* MgScGa (101̄0) in P6̄2m, film thickness 6.0 Å: PBEsol density of states within about 0.2 eV of the Fermi level 1.094 states/eV per atom
* La₂IrPdP₂ in P6̄m2: r2SCAN colour CIELAB (L*) 65, colour CIELAB (a*) 13, colour CIELAB (b*) -4, colour CIELAB (C*) 14
* TiNiCu₂ in F4̄3m: r2SCAN interband ε2 (0.5 eV) 98, interband ε2 (0.75 eV) 36, interband ε2 (1 eV) 15, interband ε2 (1.25 eV) 11, interband ε2 (1.5 eV) 15, interband ε2 (2 eV) 26
* Cs₂Ag₃In in Pmma: r2SCAN formation energy -0.1 eV per atom
* Eu2ScMoO6 in P21/c: r2SCAN+U formation energy -3.2 eV per atom
* BaScBi₂ in C2/m: r2SCAN+rVV10 field gradient Vzz (Ba) 2.60 ×10²¹ V/m², field gradient's asymmetry (Ba) 0.40, quadrupole coupling size (Ba) 14.9 MHz, highest NQR line (Ba) 7.62 MHz, field gradient Vzz (Sc) 1.57 ×10²¹ V/m², field gradient's asymmetry (Sc) 0.72
* MgCu2-type TbAl₂: r2SCAN shear modulus 65.3 GPa, Young's modulus 156 GPa, Poisson ratio 0.20, density 5.84 g/cm³, hydrostatic bulk modulus 86.2 GPa, universal anisotropy index 0.10 [lab value: density = 5.807 g/cm³ (X-ray density)]
* Gd₂CrSbO₇ in Imma: r2SCAN+U effective density of valence states at 300 K 2.9e+19 per cm³, distance to the next valence band of its spin 0.50 eV, distance to the valence top of the other spin 1.52 eV
* Ca₂Ta₂O₇ in Cmcm: r2SCAN elastic constant (C44) 40.7 GPa, elastic constant (C55) 88.1 GPa, elastic constant (C66) 73.2 GPa
* Te₂SO₇ in Pmn2₁: r2SCAN+rVV10 bulk modulus 45 GPa
* PdNi₂Ga in P4/mmm: revTPSS net magnetic moment 0.2 μB per atom
* Tl₂TeCl₆ in Fm3̄m: HSE06 electronic permittivity 4.15, refractive index 2.04, birefringence 0.000, reflectance below the gap 0.116, electronic polarisability 30.6 Å³ per formula unit